DFT results

* BaLa2ZnO5 (I4/mcm), O vacancy, site 4c at 0 0 0: r2SCAN with HSE06 band edges (remark: further charges may be stable) ZPL energy for hole capture by the 0 charge state 2.83 eV, Franck–Condon shift for hole capture at charge 0 1.09 eV, vertical emission energy for radiative hole capture by the 0 state 1.74 eV, emission linewidth at 300 K for hole capture by the 0 charge state 0.61 eV
* BeCd$_5$S$_3$Te$_3$ (No. 8), -3.6% (001) biaxial strain: TASK calculated band gap 1.93 eV
* Sn$_2$InYBr$_8$ (No. 10): r2SCAN+rVV10 shifted to the HSE06 gap calculated energy difference ΔE (absorption onset minus band gap) 0.51 eV, photon energy at which the direct absorption coefficient reaches 10 μm⁻¹ 3.48 eV, direct optical absorption coefficient α at λ = 589 nm 0.00 per μm, theoretical maximum power conversion efficiency of a 0.5 μm thick solar cell from direct absorption 4.5 %
* Zn$_3$Mg$_3$Ca (No. 11): r2SCAN CIE 1976 lightness 88, CIELAB a* -1, color parameter b* -1, CIELAB chroma 1
* sodium tellurite (No. 14): r2SCAN + spin-orbit coupling bandgap (r2SCAN, SOC included) 3.66 eV
* WRh2Pt4 (C2/m): r2SCAN ε$_2$ at 3 eV excluding the intraband (Drude) term 21, ε$_2$ at 5 eV excluding the intraband (Drude) term 6.5
* Cu$_2$YRbSb$_2$ (No. 164): r2SCAN+rVV10 ΔH$_f$ -0.65 eV/atom
* Mg4Au3Ga (P4/mmm): r2SCAN ε$_2$ at 3 eV excluding the intraband (Drude) term 4.2, ε$_2$ at 5 eV excluding the intraband (Drude) term 2.5
* ZrMgN$_2$ (No. 62), at a temperature of 300 K: r2SCAN phonon frequency below which 50% of the heat is carried for a grain size of 100 nm 115 cm⁻¹, phonon frequency below which 90% of the heat is carried for a grain size of 100 nm 280 cm⁻¹
* Ca2Cu3AgAl4 (P-4m2): r2SCAN stiffness coefficient c$_{11}$ 108 GPa, stiffness coefficient c$_{12}$ 50.4 GPa, stiffness coefficient c$_{13}$ 65.5 GPa, stiffness coefficient c$_{33}$ 106 GPa, stiffness coefficient c$_{44}$ 33.9 GPa, stiffness coefficient c$_{66}$ 35.5 GPa
* amorphous Mo-Ti-Si (16 at.% Ti and 12 at.% Si, balance Mo): r2SCAN (remark: a learned potential made the glass) density 8.45 g/cm^3
* Ni$_2$Pt (No. 63): EAM (force field) (remark: without LO-TO splitting) highest Γ-point phonon frequency 271 cm⁻¹
* SnCuPtNi (No. 216): r2SCAN ⟨V$_{Bader}$⟩(Ni) 12.3 Å3, ⟨V$_{Bader}$⟩(Pt) 19.2 Å3, ⟨V$_{Bader}$⟩(Cu) 11.3 Å3, ⟨V$_{Bader}$⟩(Sn) 14.9 Å3
* In$_2$SeI$_4$ (No. 139): r2SCAN density 4.671 g/cm^3, average nearest-neighbor distance 3.049 Å, lattice parameter along the a axis 8.077 Å, lattice parameter c 8.895 Å, mean bond length between the In site and its 8 nearest neighbours 3.620 Å
* ordered Cd$_{0.5}$Hg$_{0.5}$Se$_{0.75}$Te$_{0.25}$ (No. 156): Stillinger-Weber (force field) lowest Γ-point phonon frequency excluding acoustic modes (imaginary reported as negative) 34.94 cm⁻¹
* Ta7Nb9 (Pm-3m): r2SCAN 5d orbital population per Ta atom (occupied states) 3.9, centre of gravity of the occupied Ta 5d states with respect to the Fermi energy -1.63 eV, 4d orbital population per Nb atom (occupied states) 4.3, centre of gravity of the occupied Nb 4d states with respect to the Fermi energy -1.68 eV
* CaFe$_3$C$_4$O$_{12}$ (No. 146): r2SCAN+U and HSE06 optical dielectric constant 2.99, ε$_{ion}$ 6.76, refractive index 1.73, double refraction 0.205, sub-bandgap reflectance 0.071, electronic contribution to the polarizability 20.2 Å³ per formula unit
* La$_5$B$_2$O$_2$N$_4$ (No. 12): r2SCAN modulus of elasticity in shear 73.5 GPa, modulus of elasticity in tension 187 GPa, Poisson ratio (ν) 0.27, density 6.75 g/cm^3, bulk modulus (K) 135 GPa, universal anisotropy index A^U 0.11
* ZrCu3 (Pmmn): r2SCAN EFG V$_{zz}$ (Zr) 5.26 ×10²¹ V/m², asymmetry parameter η of the Zr EFG tensor 0.43, abs(C$_Q$) for Zr 22.4 MHz, highest Zr NQR frequency 6.49 MHz
* K$_2$Mg[B$_6$O$_7$(OH)$_6$]$_2$·4H$_2$O (No. 2): r2SCAN ΔH$_f$ -1.91 eV/atom
* NiB$_4$ (No. 166), +1% (0001) biaxial strain: MACE-MPA-0 (machine-learned potential) lowest Γ-point phonon frequency excluding acoustic modes (imaginary reported as negative) 200.0 cm⁻¹
* Ca$_3$SeO$_6$ (No. 148): r2SCAN E above hull 28 meV/atom, E$_{coh}$ per atom 4.93 eV/atom, density 3.74 g/cm^3
* tavorite vanadium fluorophosphate: r2SCAN+U F$_{vib}$ including zero-point energy at 50 K 89 meV/atom, F$_{vib}$ including zero-point energy at 100 K 88 meV/atom, F$_{vib}$ including zero-point energy at 200 K 81 meV/atom, F$_{vib}$ including zero-point energy at 298 K 69 meV/atom, F$_{vib}$ including zero-point energy at 600 K -2 meV/atom, F$_{vib}$ including zero-point energy at 1000 K -148 meV/atom
* VS2I2 (P-1): r2SCAN+D4 incompressibility 18 GPa